First-principles data

GGA-PBEsol predicts that lithium chromium titanate (space group No. 74) has a net magnetisation per formula unit of 0.00 μ_B.
HSE03 predicts that Fe1 O6 Sc3 (space group No. 148) (remark: not the ground state) has a net magnetisation per formula unit of 5.0 μ_B.
r²SCAN predicts that Fe2 Ni1 Ru6 Sc3 (space group No. 166) (remark: another spin order may be lower) has a net magnetisation per formula unit of 5.76 μ_B.
r²SCAN predicts that Ni1 O6 Si2 (space group No. 136) has a magnetic moment per formula unit of 0.00 μB.
r²SCAN predicts that NaLi2MgF5 (space group Cmcm) has a magnetic moment per formula unit of 0.00 μB.
r²SCAN gives C6 Nb12 Si5 Sn1 (space group No. 189) a net magnetic moment of 0.00 μB/formula unit.
r²SCAN predicts that Cu3 Hf4 Ta1 Tl1 (space group No. 63) has a net magnetisation of 0.00 μB per formula unit.
GGA-PBEsol predicts that Mg1 Zn3 (space group No. 221) has a total magnetic moment of 0.00 μB/formula unit.
r²SCAN predicts that cubic lanthanum titanium trioxide has a magnetic moment of 0.00 μB/formula unit.
r²SCAN gives Hf1 O4 Rb2 Sr1 (space group No. 82) a magnetic moment of 0.00 μB/formula unit.
r²SCAN+U gives Li1 Mo4 O8 (space group No. 6) a net magnetisation per formula unit of 9.00 μ_B.
r²SCAN+rVV10 gives Hf4Sn3Te3S8 (space group P3) a total magnetic moment per formula unit of 0.00 μB.
r²SCAN+rVV10 predicts that UC10O2N2H10Cl4 (space group No. 2) has a net magnetic moment of 0.00 μB/formula unit.
r²SCANh predicts that Cl8 Cu2 K2 Pd1 (space group No. 12) (remark: another spin order may be lower) has a net moment per formula unit of 2.00 μB.
r²SCAN gives In6 Ir1 O12 (space group No. 148) a net moment per formula unit of 0.00 μB.
r²SCAN gives Cu1 Ge2 Th1 Zn1 (space group No. 119) a net moment of 0.00 μB/formula unit.
r²SCAN+D4 predicts that Mo3O2S6 (space group P321) has a magnetic moment per formula unit of 0.00 μB.
r²SCAN+rVV10 gives S5 Sn3 (space group No. 63) a net magnetisation per formula unit of 0.00 μ_B.
r²SCAN gives ScMo2O6N (space group Pa-3) a total spin moment per formula unit of 0.00 μB.
HSE gives rubidium iron molybdate (space group No. 147) (remark: not the ground state) a net magnetisation of 5.00 μB per formula unit.
PBE+U predicts that Cd1 Ni3 O12 Sn4 (space group No. 204) (remark: another spin order may be lower) has a net moment per formula unit of 6.0 μB.
r²SCAN predicts that Fe1 Mn4 Ni4 Pt1 (space group No. 99) (remark: another spin order may be lower) has a net moment per formula unit of 21.69 μB.
r²SCAN predicts that Cr2 Mo1 V1 (space group No. 225) has a total magnetic moment of 0.67 μB per formula unit.
HSE predicts that Hf1 Mo1 O5 (space group No. 15) has a net moment of 0.00 μB/formula unit.
r²SCAN gives Co3 P2 Y1 (space group No. 59) a magnetic moment of 1.14 μB per formula unit.
r²SCAN gives Sc10Mn3Co8Ga3 (space group R-3m) (remark: the magnetic order is undecided) a magnetic moment of 0.01 μB/formula unit.
r²SCAN predicts that NiRuBe2 (space group Fm-3m) has a magnetic moment per formula unit of 0.00 μB.
r²SCAN+rVV10 gives TlYSe2 (space group R-3m) a net magnetic moment of 0.00 μB per formula unit.
r²SCAN+rVV10 gives cesium hexachlorogermanate (space group No. 225) a magnetic moment of 0.00 μB per formula unit.
r²SCAN+rVV10 predicts that Mn1 Sn4 Te5 (space group No. 79) has a magnetic moment of 0.00 μB per formula unit.
GGA-PBEsol predicts that CdGa2O4 (space group R3m) has a magnetic moment per formula unit of 0.00 μB.
GGA-PBE predicts that PbGeTeS (space group P21/m) has a net magnetic moment of 0.00 μB per formula unit.